DFT results

r²SCAN+U run on cesium chromium plutonium oxide Cs2CrPu3O12 in #12 finished: energy above the convex hull = 189 meV/atom, D_calc = 6.70 g/cm3
r2SCAN run on SrAg2Se2 in R-3m finished: energy above the convex hull = 70 meV/atom, atomization energy per atom = 3.48 eV atom⁻¹, D_calc = 6.36 g/cm3
r²SCAN+rVV10 run on lithium strontium indium bromide LiSr2InBr6 in #146 finished: energy above the convex hull = 81 meV/atom, atomization energy per atom = 3.58 eV atom⁻¹, D_calc = 3.81 g/cm3
r²SCAN+U run on barium manganese fluoride in #141 finished: energy above the convex hull = 103 meV/atom, D_calc = 3.71 g/cm3; vs lab value: BaMnF4 (Cmc21): density 4.634 g/cm³ (X-ray density)
r²SCAN+U run on NiIrF6 in R-3 finished: energy above the convex hull = 0.0 meV/atom, D_calc = 6.25 g/cm3
r2SCAN run on gadolinium titanate in #36 finished: energy above the convex hull = 30 meV/atom, atomization energy per atom = 6.95 eV atom⁻¹, D_calc = 6.55 g/cm3; vs lab value: Gd2Ti2O7 (Fd-3m): density 6660 kg/m³
r²SCAN+rVV10 run on Fr2BiCuBr6 in Fm-3m finished: energy above the convex hull = 13 meV/atom, D_calc = 5.98 g/cm3, E_form (SOC) = -1.218 eV atom⁻¹
r2SCAN run on Li8Sb2Se in #71 finished: energy above the convex hull = 37 meV/atom, atomization energy per atom = 2.73 eV atom⁻¹, D_calc = 3.13 g/cm3, E_form (SOC) = -0.891 eV atom⁻¹
r²SCAN+U run on rubidium copper fluoride Rb3CuF5 in #127 finished: energy above the convex hull = 47 meV/atom, D_calc = 4.02 g/cm3
r2SCAN run on F6HIrK in #1 finished: energy above the convex hull = 27 meV/atom, atomization energy per atom = 3.75 eV atom⁻¹, D_calc = 4.47 g/cm3, E_form (SOC) = -2.036 eV atom⁻¹, SOC-corrected cohesive energy = 3.69 eV atom⁻¹
r2SCAN run on NpO8Pb2Te in #14 finished: energy above the convex hull = 0.0 meV/atom, atomization energy per atom = 4.80 eV atom⁻¹, D_calc = 8.48 g/cm3, E_form (SOC) = -1.842 eV atom⁻¹
r²SCAN+U run on francium chromium fluoride Fr3CrF7 in #55 finished: energy above the convex hull = 0.0 meV/atom, D_calc = 6.12 g/cm3, E_form (SOC) = -2.928 eV atom⁻¹
r²SCAN+U run on thallium cadmium vanadium fluoride Tl2CdVF6 in #225 finished: energy above the convex hull = 30 meV/atom, D_calc = 7.18 g/cm3, E_form (SOC) = -2.397 eV atom⁻¹
r²SCAN+rVV10 run on Ba3OSb2 in #55 finished: energy above the convex hull = 0.0 meV/atom, atomization energy per atom = 4.31 eV atom⁻¹, D_calc = 5.55 g/cm3, E_form (SOC) = -1.789 eV atom⁻¹
r²SCAN+U run on lanthanum molybdenum oxide La3Mo14O30 in #1 finished: energy above the convex hull = 76 meV/atom, D_calc = 6.38 g/cm3
r²SCAN+U run on alpha-silver neptunyl(V) selenite finished: energy above the convex hull = 14 meV/atom, D_calc = 7.01 g/cm3